crystal	space group	method	remark	result
Ni(111) bonded to Sr-terminated SrHfO₃(010) (orthorhombic perovskite type)	-	r2SCAN+rVV10 with HSE06 band edges	-	n-type barrier height 2.61 eV
Ni3MnTe8	C2/m	r2SCAN+rVV10	-	Mn-site μ_spin magnitude (incl. SOC) 3.48 μB
indium(III) arsenate	I4₁/a, no. 88	HSE06 hybrid DFT	doubtful: two programs disagree under PBEsol	calculated band-gap energy 3.49 eV
Na₆(XeO₆)(O₂)	P1̄, no. 2	r2SCAN meta-GGA	-	calculated lowest direct bandgap 0.92 eV